DFT-r2SCAN run on Zn₄Hg₂Se₄TeS (space group Cm) (remark: without LO-TO splitting) finished: highest optical phonon frequency at Γ = 264 cm^-1
r2SCAN+rVV10 run on F-43m CuBr(110) on Pna21 CdP2(100) finished: interface separation energy = 0.723 J m⁻², minimum interfacial distance = 2.17 Å, interface dipole = 0.518 eV
DFT-r2SCAN run on CeScSi-type TbTiGe finished: plasma frequency ωp = 2.58 eV, Fermi-surface rms average of vF = 3.45 ×10⁵ m/s, bulk resistivity × electron mean free path = 27.7 ×10⁻¹⁶ Ω m², lowest plasma frequency ωp = 1.82 eV, max. plasma freq. = 2.89 eV, product of resistivity and electron mean free path along the most favourable axis = 22.2 ×10⁻¹⁶ Ω m²
DFT-r2SCAN run on Hf2SiGe (space group Pmn21) finished: DOS near EF (about ±0.4 eV) = 0.243 states/eV per atom, highest phonon frequency at q = 0 for the cell used in the calculation = 352.1 cm^-1, energy of mixing ΔE_mix (reference states: HfGe and HfSi, both in space group Pnma) = 12.15 meV per atom
PBEsol+DMFT run on ScRhPtSn (space group I4̄m2) finished: largest persistent d-electron local moment in the paramagnet = 0.076 μ_B, largest unscreened (instantaneous) d-shell local moment = 1.161 μ_B, quasiparticle mass renormalization = 1.053
r2SCAN+rVV10 run on Ge₂SbTe₄ (space group C2/m), (001) surface plane, outermost layer Ge, subsurface Te finished: WF = 4.80 eV
r2SCAN with HSE06 band edges run on BaAg2MgV2O8 (space group P-3), O vacancy, site 6g at 0.09 0.33 0.68 finished: transition level ε(+2/+1) measured from the VBM = 2.38 eV, transition level ε(+2/+1) measured down from the CBM = 2.04 eV, transition level ε(+1/0) measured from the VBM = 2.43 eV, transition level ε(+1/0) measured down from the CBM = 1.99 eV, transition level ε(0/−1) measured from the VBM = 3.51 eV, transition level ε(0/−1) measured down from the CBM = 0.92 eV
DFT-r2SCAN run on CrCuGa₂ (space group P4/mmm) finished: real part ε1 of the complex permittivity for 633 nm light = 13, imaginary part of the dielectric constant at a wavelength of 633 nm = 27
GW (G₀W₀@r2SCAN) run on α-PbO2-type manganese(II) fluoride finished: calculated energy band gap = 6.07 eV [measured: MnF2 (phase not stated): band gap 9.9 eV (polymorph uncertain)]
DFT-PBEsol run on Ti₆InSn (space group Pmm2), 1/1 superlattice finished: DOS near EF (about ±0.4 eV) = 1.110 states/eV per atom
an optimally tuned hybrid (PBE-based, with a spin-orbit correction) run on CdSc2SeS3 (space group R-3m) finished: calculated smallest vertical gap minus fundamental gap at the optimally tuned hybrid level = 0.00 eV
BEEF-vdW run on SrCaIr4Ge4 (space group Cmmm), +1% biaxial strain in the (001) plane finished: DOS near EF (about ±0.2 eV) = 0.280 states/eV per atom, strain energy per atom = 2.320 meV per atom, direction-averaged in-plane stress σip (positive for tension) = 2.067 GPa
DFT-PBEsol run on MgTi2B6 (space group P6/mmm) finished: lowest ω_opt(Γ) (< 0 if imaginary) = 298.9 cm^-1, basal-plane ρe-ph at room temperature = 8.776 μΩ·cm, ρph(300 K) along c = 12.88 μΩ·cm, total EPC strength λ = 0.238, electronic mean free path at room temperature = 16.59 nm
r2SCAN+rVV10 run on Mg₄CdTe₅ (space group P3m1) finished: conduction-band density-of-states effective mass = 0.26 m_0, effective DOS Nc (T = 300 K) = 3.4e+18 cm⁻³, energy of the next conduction band above the lowest one = 0.41 eV, effective hole mass = 1.0 m_0, density of states effective mass of holes = 1.3 m_0, Nv at room temperature = 3.9e+19 cm⁻³
r2SCAN+rVV10 run on P6₃/mmc V₂AlC(101̄0) deposited on Pnma Nb₂C(100) finished: interface separation energy = 2.62 J m⁻², minimum interfacial distance = 2.04 Å, interfacial contact potential = 0.87 eV
DFT-r2SCAN run on Hf2NiP (space group P21/m), (100) surface, no spin finished: surface energy γ = 2.14 J m⁻²
r2SCAN+rVV10 run on Ni₅PdTe₁₂ (space group C2/m) finished: density of states at the Fermi energy = 0.46 per eV per atom
BEEF-vdW run on IrNiCuAl (space group F4̄3m), (110) surface plane, 4.1 Å thick finished: WF = 4.99 eV
DFT-r2SCAN run on Mg₂RuH₄ (space group Cmcm), at 300 kelvin finished: a-axis lattice thermal conductivity of a single 100 nm grain = 4.2 W m⁻¹ K⁻¹, κL along b in a single 100 nm grain = 4.5 W m⁻¹ K⁻¹, κL ∥ c (within one 100 nm grain) = 6.1 W m⁻¹ K⁻¹
DFT-HSE06 run on WRu (space group Pm-3m), on the lattice of TiRu finished: DOS near EF (about ±0.2 eV) = 0.768 states/eV per atom, DOS spin polarization near EF = 35.53 %
DFT-r2SCAN run on Zr6WIr5 (space group Immm) finished: density of states at the Fermi energy = 0.85 per eV per atom
DFT-r2SCAN run on Ag2GeSSe2 (space group Cmc21), (100) surface, 18.2 Å film finished: surface IP = 5.58 eV
DFT-HSE06 run on Sr7NiRh8Te8O48 (space group P1) finished: mass density = 5.44 g cm⁻³, decomposition energy ΔEd (compound minus competing phases) = 5 meV per atom
DFT-r2SCAN run on V3NiAl2C (space group Fd-3m) finished: compression modulus = 201 GPa
r2SCAN with spin–orbit coupling run on Al₄SiO₈ (space group C2/m), p-type conduction (remark: The holes are so heavy that they may hop rather than move in bands, which the calculation assumes) finished: maximum PF/τ at room temperature = 7.7 ×10¹⁰ W/(m K² s), maximum PF/τ at 600 K = 13 ×10¹⁰ W/(m K² s), maximum PF/τ at 900 K = 16 ×10¹⁰ W/(m K² s)
DFT-r2SCAN run on MnPd₆Pb (space group R3̄m) finished: cell volume per atom = 15.9 Å^3/atom
DFT-r2SCAN run on Nb₇V (space group I4/mmm) finished: plasma frequency ωp = 4.61 eV, Fermi-surface rms average of vF = 3.38 ×10⁵ m/s, bulk resistivity × electron mean free path = 8.80 ×10⁻¹⁶ Ω m², lowest plasma frequency ωp = 4.47 eV, max. plasma freq. = 4.89 eV, product of resistivity and electron mean free path along the most favourable axis = 7.98 ×10⁻¹⁶ Ω m²
r2SCAN with HSE06 band edges run on Al₇BN₈ (space group Cm), Cᵢ defect finished: emission linewidth at room temperature for hole capture by the 0 charge state = 0.80 eV
DFT-r2SCAN run on FePt2 (space group Immm) finished: unscreened Drude ħω_p = 6.10 eV, minimum unscreened plasma energy over polarizations = 5.26 eV, negative of the ratio of the real to the imaginary part of the permittivity at 633 nm = 0.18, opaque-surface solar absorptance α_sol = 34 %, daylight transmittance of a 10 nm film = 14 %, energy width ΔE of the hyperbolic window = 0.00 eV
r2SCAN+rVV10 run on SnGeTe₃ (space group P3̄1m) finished: tellurium electric field gradient (Vzz) = 35.4 ×10²¹ V/m², tellurium electric field gradient (EFG) asymmetry parameter = 0.54
r2SCAN+rVV10 and r2SCAN run on RbHoS₂ (space group R3̄m) finished: electron Fröhlich coupling constant = 1.94, polaron binding energy for electrons = 69 meV, electron-polaron mass m_pol = 0.78 m_0, hole–LO-phonon Fröhlich coupling αh = 2.32, hole polaron binding energy = 82 meV, polaron-renormalised hole mass = 1.3 m_0
DFT-r2SCAN run on Sc₂MgRh₃ (space group P3̄m1) finished: Sc 3d partial density of states at the Fermi level per eV per Sc atom = 0.26, Rh 4d partial density of states at the Fermi level per eV per Rh atom = 0.13